* Sn3Sc5 (P63/mcm): HSEsol magnetic moment per formula unit 0.00 μB
* GeBPO5 (P-1): r2SCAN+rVV10 magnetic moment per formula unit 0.00 μB
* L12 Ni3Pt: DFT (PBEsol) magnetic moment per formula unit 2.42 μB
* Pd4Ba3K2O8 (Pm): r2SCAN meta-GGA magnetic moment per formula unit 0.00 μB
* Al3Ru2Mn (P-3m1): r2SCAN meta-GGA magnetic moment per formula unit 0.00 μB
* ScVWO7 (P213): r2SCAN meta-GGA magnetic moment per formula unit 0.00 μB
* ZnRbP3O9 (R32): r2SCAN meta-GGA magnetic moment per formula unit 0.00 μB
* Ca2VWO6 (P21/c): r2SCAN+U magnetic moment per formula unit 0.00 μB
* Sc5NbN6 (C2/m): r2SCAN meta-GGA magnetic moment per formula unit 0.00 μB
* CsBe4As3 (R-3m): r2SCAN+rVV10 magnetic moment per formula unit 0.00 μB
* Ni2Co3O8 (C2/m): vdW-DF (remark: other calculations of this phase find no net moment) magnetic moment per formula unit 4.93 μB
* TiMg11GdSi11O36 (Pm): r2SCAN meta-GGA (remark: the magnetic order is undecided) magnetic moment per formula unit 6.0 μB